tetragonal WAlBi (space group I4mm) by GGA-PBE -> conventional cell volume (6 atoms) 113.6 Å³
LiIn3As2Te2 (space group P-4m2) by GGA-PBEsol -> conventional cell volume 240.6 Å³, number of atoms in the cell 8, volume per atom 30.07 Å³
tetragonal Ba$_{4}$Mg$_{4}$Cu$_{3}$Ag (space group I4mm) by PET-MAD-S 1.6 (machine-learned potential) -> conventional cell volume 723.0 Å³, number of atoms in the cell 24
hexagonal Mg$_{3}$In (space group P6$_{3}$/mmc) by r²SCAN -> conventional cell volume 177.8 Å³, number of formula units Z 2
trigonal BiPoF (space group P-3m1) by r2SCAN+rVV10 -> conventional cell volume 159.6 Å³, number of atoms in the cell 6, volume per atom 26.60 Å³
tetragonal LaGe$_{2}$TaO$_{6}$ (space group P4/mmm) by MACE-MPA-0 (machine-learned potential) -> conventional cell volume 161.0 Å³, number of formula units Z 1
triclinic C$_{16}$H$_{15}$Br$_{3}$S$_{2}$ (space group P-1) by r2SCAN+rVV10 -> conventional cell volume (72 atoms) 835.2 Å³
trigonal ScAgSe$_{2}$ (space group P-3m1) by r²SCAN -> conventional cell volume 87.24 Å³, number of atoms in the cell 4